First-principles data

r2SCAN with HSE06 band edges predicts that hydrogen at an interstitial site (H_i) in Ge(TeO3)2 (P21/c) has a no. of unpaired e⁻ (charge +1) of 0.00, a no. of unpaired e⁻ (charge 0) of 1 and a no. of unpaired e⁻ (charge -1) of 0.00.
r2SCAN predicts that Au2MnIn (Fm-3m) has a formation energy from the elements of -0.3 eV atom⁻¹.
r2SCAN gives ScAg4In (F-43m) a volume-normalised absorption cross-section of a small spherical particle in water over 400–700 nm of 13 μm²/μm³ and a volume-normalised absorption cross-section of a small spherical particle in water over 700–1350 nm of 2.1 μm²/μm³.
LDA gives Sc3ZnS (Pm-3m) a V/N of 21 Å³ per atom.
r2SCAN+rVV10 predicts that BaPdAgSb2 (P4/nmm) has a 5p orbital population per Ba atom (occupied states) of 6.0, a normalized first moment of the occupied Ba 5p projected density of states about EF of -13.67 eV, a 4d orbital population per Pd atom (occupied states) of 9.4, a normalized first moment of the occupied Pd 4d projected density of states about EF of -3.04 eV, a 4d orbital population per Ag atom (occupied states) of 9.8 and a normalized first moment of the occupied Ag 4d projected density of states about EF of -5.32 eV.
r2SCAN gives TaMoC (C2/m) a shear modulus G of 151 GPa, a Young's modulus of 383 GPa, a Poisson coefficient of 0.26, a mass per unit volume of 12.2 g/cm3, a bulk modulus of 271 GPa and an elastic anisotropy index Aᵁ of 0.31.
r2SCAN predicts that Sr3In8Ga3 (Immm) has a 4p orbital population per Ga atom (occupied states) of 2.0 and a normalized first moment of the occupied Ga 4p projected density of states about EF of -2.99 eV.
vdW-DF2 predicts that the (110) surface of Pb5S3Se2 (I4/mmm) (12.0 Å film) has an E_vac − E_CBM of 3.5 eV.
r2SCAN predicts that Mn2GaGe (I4mm) has a Mn root mean square displacement (1D RMSD) at 0 K of 0.044 Å, a Ga root mean square displacement (1D RMSD) at 0 K of 0.044 Å and a Ge root mean square displacement (1D RMSD) at 0 K of 0.043 Å.
r2SCAN+rVV10 predicts that the (010) surface of Cu2CdGeTe2Se2 (Fmm2) (ending in CdGeSe2 over Te and, on the other side, ending in Te over 2 Cu) has an average surface energy of 0.53 J/m^2 and an isotropic part of the mean tensile surface stress of 1.0 N/m.
r2SCAN+rVV10 predicts that CsNbSBr4 (C2) has an occupied Br 4p band center relative to the valence band maximum of -1.60 eV.
r2SCAN predicts that LaZrTaN3 (P21/m) has a N(EF) with SOC of 0.29 per eV per atom and a cohesion energy calculated with SO coupling of 6.83 eV atom⁻¹.
HSE06 predicts that the magnesium-sodium pair (Mg_Zn–Na_Zn) in zincite (ZnO) (remark: a level of Mg_Zn–Na_Zn(0) may be missing) has a total spin moment for q = 0 of 1 Bohr magnetons.
r2SCAN gives NiS (P42/m) a total magnetic moment per atom of 0.0 μ_B/atom.
r2SCAN predicts that Ag3Bi3TiS8 (R-3m) has a bulk modulus B0 of 61 GPa.
r2SCAN gives NaCaBiF6 (P3) a bulk modulus B0 of 83 GPa.